DFT results

r²SCAN gives orthorhombic Y4N3F [Cmmm, No. 65] an ε_1 at 633 nm of -3.1 and an imaginary part of the dielectric function at 633 nm of 2.8.
r²SCAN gives tetragonal YSc4Ni5 [P4/mmm, No. 123] an ε_1 at 633 nm of -1.8 and an imaginary part of the dielectric function at 633 nm of 7.7.
r²SCAN+rVV10 gives wurtzite-stannite Ag2HgSnSe4 an ε_1 at 633 nm of 9.1 and an imaginary part of the dielectric function at 633 nm of 3.7.
r²SCAN gives ErRh3B [Pm-3m] an ε_1 at 633 nm of 14 and an imaginary part of the dielectric function at 633 nm of 27.
r²SCAN+rVV10 predicts that orthorhombic InSn2Te3 [Immm, No. 71] has an ε_1 at 633 nm of -4.0 and an imaginary part of the dielectric function at 633 nm of 44.
r²SCAN gives rhombohedral HoAl3 [R-3m, No. 166] an ε_1 at 633 nm of 2.8 and an imaginary part of the dielectric function at 633 nm of 29.
r²SCAN gives tetragonal Ta2MnFeIr2Zn2 [P-4m2, No. 115] an ε_1 at 633 nm of 8.8 and an imaginary part of the dielectric function at 633 nm of 19.
r²SCAN gives monoclinic CaPdZn [C2/m, No. 12] an ε_1 at 633 nm of -11 and an imaginary part of the dielectric function at 633 nm of 16.